PBEsol+DMFT run on FeIr2Rh (I-4m2), pressurized to 2 GPa finished: Sommerfeld parameter γ = 36.888 mJ/(mol K²)